Computed values

r2SCAN gives LaBS3 (Pna2_1) a position of the strongest Raman peak of 162 1/cm, a strongest Raman peak area as % of total spectral area of 13, a scattering efficiency of the strongest Raman line of 180 ×10⁻⁹ per cm per sr, a total Raman scattering efficiency S of 1400 ×10⁻⁹ per cm per sr and an average electronic dielectric constant of 5.92.
r2SCAN predicts that Y2Hf2O5S2 (I4/mmm) has a position of the strongest Raman peak of 612 1/cm, a strongest Raman peak area as % of total spectral area of 33, a scattering efficiency of the strongest Raman line of 160 ×10⁻⁹ per cm per sr, a total Raman scattering efficiency S of 470 ×10⁻⁹ per cm per sr and an average electronic dielectric constant of 4.79.